Simulation summary

We ran PBE0 on Ca₃Al₂O₆ (tricalcium aluminate) in No. 146 and found that its unit cell volume (hexagonal axes, 99 atoms) is 1368 Å³.

When Al₃Nb₃N₈ in No. 6 is calculated with DFT-PBE, the unit cell volume is 191.8 Å³, the number of formula units Z is 1 and the volume per atom is 13.70 Å³.

We ran DFT-PBEsol on CuAlS₂ (copper aluminum disulfide) in No. 31 and found that its volume of the conventional unit cell (8 atoms) is 145.5 Å³.

When InGa3O6 in Cm is calculated with DFT (LDA), the unit cell volume is 224.1 Å³, the number of atoms in the cell is 20 and the volume per atom is 11.21 Å³.

We ran DFT (LDA) on Cs₆O₂ICl in No. 187 and found that its volume of the unit cell is 336.5 Å³, its number of formula units Z is 1 and its volume per atom is 33.65 Å³.

When NaGe₂N₃ in No. 36 is calculated with DFT-PBEsol, the unit cell volume (24 atoms) is 293.7 Å³.

We ran DFT-PBEsol on Ta11TiSn2Pb2 in C2 and found that its unit cell volume (Z = 2) is 589.8 Å³ and its volume per atom is 18.43 Å³.

When Ga₆B in No. 2 is calculated with DFT-r2SCAN, the cell volume (49 atoms) is 872.2 Å³.

We ran PET-OMAD-S (machine-learned potential) on Mo₃WPt₄ in No. 42 and found that its conventional cell volume is 476.9 Å³ and its number of formula units Z is 4.

We ran DFT-PBEsol on Ba₂Ta₁₅O₃₂ in No. 148 and found that its unit cell volume (hexagonal axes, Z = 3) is 1854 Å³.

We ran DFT-r2SCAN on GdBO₃ (gadolinium borate) in No. 15 and found that its unit cell volume (60 atoms) is 679.2 Å³ and its volume per atom is 11.32 Å³.

When MnFeNi₆ in No. 123 is calculated with DFT-PBE, the unit cell volume is 90.02 Å³ and the number of atoms in the cell is 8.

We ran r2SCAN+D4 on SbBrF2 in I-4 and found that its unit cell volume is 824.3 Å³ and its number of formula units Z is 8.

We ran HSE06+D3(BJ) on SeO₂ (selenium dioxide) in No. 15 (remark: doubtful: it relaxed to a cell whose proportions differ from the given one's by over 8%) and found that its cell volume is 176.3 Å³, its number of atoms in the cell is 12 and its volume per atom is 14.69 Å³.

We ran DFT-r2SCAN on TlCu4Se3 in P4/mmm and found that its unit-cell volume is 155.3 Å³ and its number of formula units Z is 1.

When LiAlC in No. 216 is calculated with DFT-r2SCAN, the cell volume V (Z = 4) is 117.1 Å³.

When SrIrGe₂ in No. 63 is calculated with DFT-r2SCAN, the unit cell volume (Z = 4) is 340.6 Å³ and the volume per atom is 21.29 Å³.

We ran DFT-PBEsol on InSc2N3 in I4/mmm and found that its conventional cell volume is 139.6 Å³, its number of atoms in the cell is 12 and its volume per atom is 11.63 Å³.

We ran SevenNet-l3i5 (machine-learned potential) on BaAu₃TlIn₂ in No. 6 and found that its unit-cell volume is 365.2 Å³ and its number of formula units Z is 2.

When KNa₄CuO₂Se in No. 123 is calculated with HSE12, the cell volume is 186.7 Å³ and the number of formula units Z is 1.

When ordered W₀.₅Mo₀.₅STe in No. 187 is calculated with r2SCAN+rVV10, the conventional cell volume is 129.1 Å³, the number of atoms in the cell is 6 and the volume per atom is 21.52 Å³.

When CrMoN₂ in No. 25 is calculated with PET-OMat-S (machine-learned potential), the volume of the unit cell (Z = 1) is 36.70 Å³.

When TaVSe5 in C2/m is calculated with DFT-PBE, the cell volume (Z = 4) is 906.1 Å³.

When CsNb₂Cl₇ in No. 43 is calculated with DFT-HSE06, the unit cell volume is 2314 Å³ and the number of formula units Z is 8.

When Co₂Ni₂Cu₃ in No. 44 is calculated with DFT-PBEsol, the volume of the unit cell (Z = 2) is 150.9 Å³.

We ran DFT-PBEsol on Si2SnGe in Cc and found that its unit cell volume is 380.9 Å³ and its number of atoms in the cell is 16.

We ran DFT-r2SCAN on RbAgS3 in C2/c and found that its unit-cell volume (Z = 4) is 544.4 Å³ and its volume per atom is 27.22 Å³.

When Sr2CaAl2As2P2 in C2/c is calculated with DFT-r2SCAN, the cell volume V (Z = 4) is 893.9 Å³.

When ordered In₀.₇₅Al₀.₂₅N in No. 6 is calculated with MACE-MPA-0 (machine-learned potential), the conventional cell volume (8 atoms) is 116.7 Å³.

When NbW₂Re in No. 99 is calculated with DFT-PBEsol, the unit cell volume (Z = 1) is 63.30 Å³ and the volume per atom is 15.83 Å³.

When NbWTi₂O₈ in No. 8 is calculated with PET-MAD-S 1.6 (machine-learned potential), the volume of the conventional unit cell is 298.8 Å³ and the number of atoms in the cell is 24.

We ran MACE-MPA-0 (machine-learned potential) on ordered Ga₀.₅Al₀.₅Sb in No. 8 and found that its volume of the unit cell is 191.7 Å³ and its number of atoms in the cell is 8.